Computed values

Q: What does r²SCAN give for CaSn (space group #63)?
A: The phonon cutoff energy is 23 meV.

Task: estimate the r²SCAN result for LaZnAl$_{2}$Si (space group #107).
Answer: phonon cutoff energy 41 meV

Q: What does r²SCAN give for La$_{2}$Ni$_{2}$In (space group #127)?
A: The phonon cutoff energy is 18 meV.

Q: What does PBEsol on HSE06 bands + SOC give for p-type carriers in hexagonal GaTe?
A: The phonon cutoff energy is 35 meV.

Task: estimate the r²SCAN result for SrMg$_{2}$Au (space group #63).
Answer: phonon cutoff energy 30 meV